First-principles data

At the r2SCAN level, Sr3OS2 (C2/c, monoclinic) shows an energy above hull of 114 meV/atom, a cohesive energy of 4.88 eV/atom and a density of 3.90 g/cm³. At the M06-SX level, Gd2Rh3Al (R-3m) shows a calculated band gap of 0.00 eV.